r2SCAN run on Cu9In4 (P-43m) finished: nearest neighbours (Cu–Cu) = 2.49 Å, nearest neighbours (Cu–In) = 2.58 Å
r2SCAN run on RbAgCrO₄ (P31c) finished: energy of formation = -1.64 eV per atom
r2SCAN run on IrCuSn₄ (I4/mcm) finished: volume = 20.4 Å³ per atom
PBE0+SOC run on CsCuSe (Cmcm), +2.4% uniaxial strain along [100], other dimensions held finished: lowest optical phonon at the zone centre (negative if imaginary) = 22.44 cm⁻¹